Calculated properties

Task: estimate the r2SCAN+U result for Co19O20 in No. 1.
Answer: unit cell volume 472.7 Å³, number of atoms in the cell 39 and volume per atom 12.12 Å³

Q: What does DFT (PBEsol) give for TaIr3Al2 in No. 123?
A: The cell volume V is 84.51 Å³, the number of atoms in the cell is 6 and the volume per atom is 14.09 Å³.

Task: estimate the hybrid DFT (HSE06) result for Ga3NPAs in No. 44.
Answer: volume of the unit cell 212.0 Å³ and number of atoms in the cell 12

Task: estimate the DFT (r2SCAN) result for Nb5Si in No. 65.
Answer: conventional cell volume 206.4 Å³ and number of atoms in the cell 12

Q: What does DFT (PBE) give for SnBi2Te4 in No. 119?
A: The cell volume (Z = 2) is 502.6 Å³.

Q: What does DFT (r2SCAN) give for Hg2TlAlCl4 in Cm?
A: The unit cell volume is 519.9 Å³ and the number of formula units Z is 2.

Q: What does r2SCAN+D3(BJ) give for PtTe2 in Pa-3?
A: The volume of the conventional unit cell is 289.3 Å³ and the number of formula units Z is 4.

Q: What does DFT (r2SCAN) give for SrHfSi2O7 in No. 14?
A: The unit cell volume is 583.0 Å³, the number of atoms in the cell is 44 and the volume per atom is 13.25 Å³.

Task: estimate the rev-vdW-DF2 result for Sn2SSe in No. 26.
Answer: unit cell volume 208.4 Å³ and number of atoms in the cell 8

Task: estimate the DFT (PBE) result for YMgCu in P-62m.
Answer: conventional cell volume 193.7 Å³ and number of formula units Z 3

Q: What does DFT (r2SCAN) give for CdHfO3 in No. 148?
A: The cell volume V (hexagonal axes, 30 atoms) is 393.7 Å³.

Q: What does DFT (r2SCAN) give for LiPaN2 in No. 141?
A: The unit-cell volume (Z = 4) is 222.7 Å³.

Q: What does PET-OMAD-S (machine-learned potential) give for PtGe3Se3Te in P4/mmm?
A: The cell volume V is 167.6 Å³ and the number of atoms in the cell is 8.

Task: estimate the SOGGA result for La2PdCuGe2 in P-6m2.
Answer: volume of the conventional unit cell 129.6 Å³, number of formula units Z 1 and volume per atom 21.61 Å³

Task: estimate the DFT (r2SCAN) result for SrCaIr2O6 in No. 12.
Answer: cell volume 472.2 Å³ and number of formula units Z 4

Q: What does DFT (r2SCAN) give for Ag2Be6ScAlO10 in No. 164?
A: The unit cell volume (20 atoms) is 178.6 Å³.